Computed values

## rhombohedral Sr3Pt7Sn2 [R-3m, no. 166], Mössbauer signal from 119Sn nuclei
r²SCAN results
Sn IS vs. CaSnO3 or SnO2: 1.59 mm/s
Mössbauer quadrupole splitting of tin: 0.98 mm/s
Vzz(Sn): -11.8 ×10²¹ V/m²
ηQ(Sn): 0.00

## AlSnP14 [Pnma], 119Sn Mössbauer spectrum
r²SCAN results
Sn IS vs. CaSnO3 or SnO2: 3.38 mm/s
Mössbauer quadrupole splitting of tin: 1.46 mm/s
Vzz(Sn): -17.4 ×10²¹ V/m²
ηQ(Sn): 0.25

## rhombohedral Ti5Sn2N3 [R-3m, no. 166], Mössbauer signal from 119Sn nuclei
r²SCAN results
Sn IS vs. CaSnO3 or SnO2: 1.97 mm/s
Mössbauer quadrupole splitting of tin: 2.22 mm/s
Vzz(Sn): -26.8 ×10²¹ V/m²
ηQ(Sn): 0.00

## monoclinic Rb2PaSnTe4 [P2/m, no. 10], Mössbauer signal from 119Sn nuclei
r²SCAN+rVV10 results
Sn IS vs. CaSnO3 or SnO2: 3.70 mm/s
Mössbauer quadrupole splitting of tin: -0.24 mm/s
Vzz(Sn): 2.95 ×10²¹ V/m²
ηQ(Sn): 0.07

## Sr2SnSb2 [P4/mbm], 119Sn Mössbauer spectrum
r²SCAN+rVV10 results
Sn IS vs. CaSnO3 or SnO2: 2.79 mm/s
Mössbauer quadrupole splitting of tin: 1.92 mm/s
Vzz(Sn): -23.2 ×10²¹ V/m²
ηQ(Sn): 0.00

## hexagonal Ta3SnB2 [P6_3/mmc, no. 194], Mössbauer signal from 119Sn nuclei
r²SCAN results
Sn IS vs. CaSnO3 or SnO2: 1.86 mm/s
Mössbauer quadrupole splitting of tin: 1.99 mm/s
Vzz(Sn): -24.0 ×10²¹ V/m²
ηQ(Sn): 0.00

## Mn3Sn [Pm-3n], 119Sn Mössbauer spectrum
r²SCAN results
Sn IS vs. CaSnO3 or SnO2: 1.50 mm/s
Mössbauer quadrupole splitting of tin: -0.24 mm/s
Vzz(Sn): 2.89 ×10²¹ V/m²
ηQ(Sn): 0.25

## tetragonal Pd7SnSi2 [I4/mmm, no. 139], Mössbauer signal from 119Sn nuclei
r²SCAN results
Sn IS vs. CaSnO3 or SnO2: 1.58 mm/s
Mössbauer quadrupole splitting of tin: 0.07 mm/s
Vzz(Sn): -0.86 ×10²¹ V/m²
ηQ(Sn): 0.00

## PdAu8Sn2 [Immm], 119Sn Mössbauer spectrum
r²SCAN results
Sn IS vs. CaSnO3 or SnO2: 2.37 mm/s
Mössbauer quadrupole splitting of tin: 0.32 mm/s
Vzz(Sn): -3.71 ×10²¹ V/m²
ηQ(Sn): 0.40

## tetragonal LaNi2SnGe [P4/nmm, no. 129], Mössbauer signal from 119Sn nuclei
r²SCAN results
Sn IS vs. CaSnO3 or SnO2: 1.68 mm/s
Mössbauer quadrupole splitting of tin: 1.27 mm/s
Vzz(Sn): -15.4 ×10²¹ V/m²
ηQ(Sn): 0.00

## YMg14Sn [Amm2], 119Sn Mössbauer spectrum
r²SCAN results
Sn IS vs. CaSnO3 or SnO2: 2.11 mm/s
Mössbauer quadrupole splitting of tin: 1.62 mm/s
Vzz(Sn): -19.1 ×10²¹ V/m²
ηQ(Sn): 0.35

## tetragonal YRh2Sn [P4/mmm, no. 123], Mössbauer signal from 119Sn nuclei
r²SCAN results
Sn IS vs. CaSnO3 or SnO2: 1.59 mm/s
Mössbauer quadrupole splitting of tin: -0.79 mm/s
Vzz(Sn): 9.56 ×10²¹ V/m²
ηQ(Sn): 0.00

## hexagonal CaSn2P2 [P6_3/mmc, no. 194], Mössbauer signal from 119Sn nuclei
r²SCAN+rVV10 results
Sn IS vs. CaSnO3 or SnO2: 2.93 mm/s
Mössbauer quadrupole splitting of tin: 0.99 mm/s
Vzz(Sn): -11.9 ×10²¹ V/m²
ηQ(Sn): 0.00

## triclinic K4SnGeSe6 [P1, no. 1], Mössbauer signal from 119Sn nuclei
r²SCAN+rVV10 results
Sn IS vs. CaSnO3 or SnO2: 1.50 mm/s
Mössbauer quadrupole splitting of tin: 1.12 mm/s
Vzz(Sn): 11.7 ×10²¹ V/m²
ηQ(Sn): 0.99

## tetragonal NiSnTaO6 [P4_2nm, no. 102], Mössbauer signal from 119Sn nuclei
r²SCAN results
Sn IS vs. CaSnO3 or SnO2: 0.10 mm/s
Mössbauer quadrupole splitting of tin: 0.53 mm/s
Vzz(Sn): -6.24 ×10²¹ V/m²
ηQ(Sn): 0.32

## cubic Mg2Sn, Mössbauer signal from 119Sn nuclei
r²SCAN results
Sn IS vs. CaSnO3 or SnO2: 1.71 mm/s
Mössbauer quadrupole splitting of tin: 0.00 mm/s